{"formula": "tetragonal UCs₂IBr₅", "sg": "I4mm", "xc": "r²SCAN+U", "site moments (U) [μB]": 1.97}
{"formula": "trigonal Fr₃Br₂Cl", "sg": "P3̄m1", "xc": "r²SCAN+rVV10", "hole mass (in the ab plane) [m_e]": 5.9, "hole mass (along c) [m_e]": 6.9}
{"formula": "monoclinic Pt₂NiGe₃", "sg": "C2/m", "xc": "r²SCAN", "plasma frequency [eV]": 6.00, "rms Fermi velocity [×10⁵ m/s]": 7.69, "resistivity times mean free path [×10⁻¹⁶ Ω m²]": 10.9, "lowest plasma frequency [eV]": 4.71, "highest plasma frequency [eV]": 7.11, "resistivity times mean free path along best axis [×10⁻¹⁶ Ω m²]": 7.72}
{"formula": "Cu2MgO4", "sg": "R3m", "xc": "r²SCAN", "rms displacement along one axis at 0 K (Cu) [Å]": 0.037, "rms displacement along one axis at 0 K (Mg) [Å]": 0.049, "rms displacement along one axis at 0 K (O) [Å]": 0.054}
{"formula": "orthorhombic CdBe₂Zr₂", "sg": "Cmmm", "xc": "r²SCAN", "interband ε2 (3 eV)": 11, "interband ε2 (5 eV)": 9.7}
{"formula": "orthorhombic PtRh₅Mg₆", "sg": "Immm", "xc": "r²SCAN", "states at the Fermi level [per eV per atom]": 0.40}
{"formula": "rhombohedral CoIr₂Zr₄", "sg": "R3̄m", "case": "at 8 GPa", "xc": "PBEsol+DMFT", "largest lasting moment of a d shell in the paramagnet [μB]": 0.661, "largest instantaneous moment of a d shell [μB]": 1.550, "mass enhancement of the quasiparticles": 1.492}
{"formula": "Sc4GeSe3", "sg": "I4/mmm", "xc": "r²SCAN", "electrons per atom (filled shells, Se 4p)": 4.7, "band centre from the Fermi level (filled shells, Se 4p) [eV]": -5.04}